According to DFT-HSE06, KNb13O33 (C2/m) has a computed direct band gap of 3.66 eV and a computed SOC-corrected band gap of 3.22 eV.
At the DFT-HSE06 level, Sr5La6Ta4O24 (C2/c) shows a computed direct band gap of 5.09 eV, a computed SOC-corrected band gap of 5.06 eV and a computed smallest direct gap including spin–orbit coupling (SOC) of 5.06 eV.
According to DFT-HSE06, orthorhombic BaHfSe$_3$ (No. 63) has a computed direct band gap of 1.15 eV, a computed SOC-corrected band gap of 0.93 eV and a computed smallest direct gap including spin–orbit coupling (SOC) of 0.99 eV.
At the DFT-HSE06 level, zinc-blende InSb (F-43m) shows a computed direct band gap of 0.37 eV. When it is measured, the band gap is 0.18 eV (cubic, 300 K).
At the DFT-HSE06 level, orthorhombic Cd$_2$ZnSe$_2$S (No. 36) shows a computed direct band gap of 2.03 eV.
At the DFT-HSE06 level, orthorhombic BeB$_2$C$_2$ (No. 59) shows a computed direct band gap of 1.65 eV.
At the DFT-HSE06 level, Cr2Ti4O11 (P-1) shows a computed direct band gap of 2.88 eV.
According to DFT-HSE06, triclinic C$_{14}$H$_{10}$F$_3$NO (No. 2) has a computed direct band gap of 3.95 eV and a computed SOC-corrected band gap of 3.85 eV.
At the DFT-HSE06 level, monoclinic C$_6$H$_{24}$F$_6$N$_2$O$_2$Sn (No. 12) shows a computed direct band gap of 7.18 eV, a computed SOC-corrected band gap of 7.18 eV and a computed smallest direct gap including spin–orbit coupling (SOC) of 7.18 eV.
According to DFT-HSE06, monoclinic AgSbCl$_4$ (No. 15) has a computed direct band gap of 3.64 eV, a computed SOC-corrected band gap of 3.32 eV and a computed smallest direct gap including spin–orbit coupling (SOC) of 3.49 eV.
According to HSE06+D3, orthorhombic SbSeI (antimony selenoiodide) (No. 62) has a computed direct band gap of 2.03 eV.
At the DFT-HSE06 level, monoclinic Tl$_2$BaTcBr$_8$ (No. 10) shows a computed direct band gap of 1.92 eV.
At the DFT-r2SCAN level, trigonal SrVAsO$_6$ (No. 163) shows a computed direct band gap of 2.03 eV.
At the DFT-HSE06 level, BaAl2Si2O8 (C2/c) shows a computed direct band gap of 6.67 eV and a computed SOC-corrected band gap of 6.65 eV.
According to DFT-HSE06, EuRb2P2O7 (C2/c) has a computed direct band gap of 2.59 eV.
At the GW (G₀W₀@r2SCAN) level, monoclinic WO$_3$ (tungsten trioxide) (No. 14) shows a computed direct band gap of 3.29 eV, a quasiparticle weight at the valence band maximum of 0.73, a renormalisation factor Z at the conduction-band minimum of 0.79, a computed SOC-corrected band gap of 3.24 eV and a computed smallest direct gap including spin–orbit coupling (SOC) of 3.24 eV. In the lab, WO3 (monoclinic) shows a band gap of 2.6 eV (approximate value). In the lab, WO3 (monoclinic, P21/c) shows a band gap of 2.8 eV.
According to DFT-HSE06, trigonal InAlF$_6$ (No. 163) has a computed direct band gap of 7.71 eV and a computed SOC-corrected band gap of 7.57 eV.
At the DFT-HSE06 level, AsS2 (C2) shows a computed direct band gap of 2.99 eV and a computed SOC-corrected band gap of 2.66 eV.
At the DFT-HSE06 level, tetragonal Bi$_2$AmO$_4$Br (No. 123) shows a computed direct band gap of 1.35 eV.
According to DFT-HSE06, monoclinic SrSiAs$_2$ (No. 15) has a computed direct band gap of 1.48 eV and a computed SOC-corrected band gap of 1.42 eV.
At the DFT-HSE06 level, monoclinic C$_4$H$_{14}$N$_2$O$_{11}$S$_2$U (No. 15) shows a computed direct band gap of 4.31 eV, a computed SOC-corrected band gap of 4.06 eV and a computed smallest direct gap including spin–orbit coupling (SOC) of 4.06 eV.
According to DFT-HSE06, CdICl2 (P-1) has a computed direct band gap of 1.51 eV, a computed SOC-corrected band gap of 1.43 eV and a computed smallest direct gap including spin–orbit coupling (SOC) of 1.43 eV.
At the GW (G₀W₀@r2SCAN) level, Zn4P6ON12 (I-43m) shows a computed direct band gap of 5.21 eV, a quasiparticle weight at the valence band maximum of 0.80, a renormalisation factor Z at the conduction-band minimum of 0.83, a computed SOC-corrected band gap of 5.14 eV and a computed smallest direct gap including spin–orbit coupling (SOC) of 5.21 eV.
At the DFT-HSE06 level, hexagonal La2O3 (P-3m1) shows a computed direct band gap of 5.42 eV and a computed SOC-corrected band gap of 5.27 eV. In the lab, La2O3 (P-3m1) shows a band gap of 6.0 eV. In the lab, La2O3 (C-form, Ia-3) shows an optical gap of 5.6 eV (film, onset of strong absorption, UV absorption edge).
At the GW (G₀W₀@r2SCAN) level, rhombohedral CdGaSbSe (No. 160) shows a computed direct band gap of 1.05 eV, a quasiparticle weight at the valence band maximum of 0.77, a renormalisation factor Z at the conduction-band minimum of 0.79, a computed SOC-corrected band gap of 0.84 eV and a computed smallest direct gap including spin–orbit coupling (SOC) of 0.84 eV.
At the DFT-HSE06 level, Ag2MgSiTe4 (I-4) shows a computed direct band gap of 1.78 eV.
According to DFT-HSE06, orthorhombic YVPt$_2$Sn$_2$ (No. 31) has a computed direct band gap of 1.19 eV, a computed SOC-corrected band gap of 0.79 eV and a computed smallest direct gap including spin–orbit coupling (SOC) of 1.15 eV.
At the DFT-HSE06 level, monoclinic Ba$_2$RhRuO$_6$ (No. 12) shows a computed direct band gap of 0.87 eV.
At the DFT-HSE06 level, triclinic C$_{18}$H$_{14}$Cl$_4$N$_2$O$_6$ (No. 2) shows a computed direct band gap of 3.10 eV and a computed SOC-corrected band gap of 3.06 eV.
At the DFT-HSE06 level, AlH2P3O10·2H2O (P2/c) shows a computed direct band gap of 7.78 eV and a computed SOC-corrected band gap of 7.78 eV.
According to DFT-HSE06, monoclinic Ag$_2$AuGaF$_6$ (No. 12) has a computed direct band gap of 2.94 eV, a computed SOC-corrected band gap of 2.79 eV and a computed smallest direct gap including spin–orbit coupling (SOC) of 2.93 eV.
At the r2SCAN+U+rVV10 level, orthorhombic Cu$_2$As$_2$O$_7$ (copper pyroarsenate) (No. 43) shows a computed direct band gap of 2.52 eV and a computed SOC-corrected band gap of 2.30 eV.